Simulation summary

With r²SCANh, we obtain for Zn₈Ge₆IrNbO₂₄ (P1̄, #2) a net magnetic moment of 0.00 μB/atom. Calculations on Sr4SnSi3 (Pmm2) with r2SCAN yield a mean Bader basin volume (Sr) of 21.7 Å³, a mean Bader basin volume (Sn) of 40.9 Å³ and a mean Bader basin volume (Si) of 36.1 Å³. With GW (G0W0@r²SCAN), we obtain for Na₂Se₂O₇ (C2/c, #15) a theoretical band gap of 7.18 eV. With rev-vdW-DF2, we obtain for Mg2Al2Se5 (P-3m1) (+1.5% shear strain between [1-100] and [0001]) a mean electron effective mass of 0.17 m_e. Calculations on Dy incorporated on the Cd sublattice in Cd₃SeS₂ (Fdd2, #43) (16b (0.0 0.25 0), allowed μ_i giving the lowest defect E_form) with r²SCAN+rVV10 with HSE06 band edges yield a formation energy with Fermi level at valence band top (charge +1) of -0.52 eV and a formation energy with Fermi level at valence band top (charge 0) of 1.35 eV. Calculations on Cu₂SiO₄ (I4₁/amd, #141) (double counting: following, bands: r2scan, kelvin: 600) with r²SCAN+DMFT at 600 K yield a magnetic ions' share of the states at the poorer edge of the gap by DMFT, taken as 0 if there is no gap or a wide band sets it of 43 %. With r2SCAN, we obtain for RhNiSr₂ (R3m, #160) a formation energy of -0.19 eV/atom. With r2SCAN, we obtain for AlCu₆Ca₁₂ (Im3̄, #204) a shear modulus of 12.9 GPa, a Young's modulus of 33.7 GPa, a Poisson ratio of 0.30, a density of 2.75 g/cm³, a hydrostatic bulk modulus of 28.5 GPa and a universal anisotropy index of 0.03. With r2SCAN, we obtain for the Al₆Zn₂Pt(001) surface (Immm, #71) (outermost layer ZnAl₂, subsurface PtAl₂) an outer atoms move out from slab middle (Al) of -0.03 Å and an outer atoms move out from slab middle (Zn) of 0.12 Å. With r2SCAN, we obtain for Al₈IrSc₂ (P4/mmm, #123) a wavelength (dip in reflectance) of 700 nm and a reflectance (dip in reflectance) of 54 %. With r2SCAN, we obtain for ErNi4Cd (F-43m) a field gradient Vzz (Er) of 0.00 ×10²¹ V/m², a field gradient Vzz (Ni) of -1.73 ×10²¹ V/m², a field gradient's asymmetry (Ni) of 0.00, a quadrupole coupling size (Ni) of 6.79 MHz, a highest NQR line (Ni) of 3.40 MHz and a field gradient Vzz (Cd) of 0.00 ×10²¹ V/m². Calculations on VGdO₄ (P4/nbm, #125) (at T = 600 K) with r2SCAN yield a median free path (heat carriers) of 9.3 nm, a median speed (heat carriers) of 2.9 km/s and a median lifetime (heat carriers) of 2.8 ps. With r2SCAN, we obtain for the Ag₅Pd(010) surface (Cmmm, #65) a work function of 4.28 eV. With r2SCAN, we obtain for IrHfBa (P4/nmm, #129) a mean Bader basin volume (Ba) of 38.7 Å³, a mean Bader basin volume (Hf) of 15.7 Å³ and a mean Bader basin volume (Ir) of 43.0 Å³. Calculations on a film of hexagonal Cd(101̄0) on cubic CsPbBr₃(110) with r²SCAN+rVV10 (remark: this method failed a lab check: work of separation) yield a work of separation of 0.31 J/m². With PBEsol, we obtain for ZrTiO4 (C2) (-3% biaxial strain in the (001) plane) a lowest optical phonon at the zone centre (negative if imaginary) of 61.93 cm⁻¹.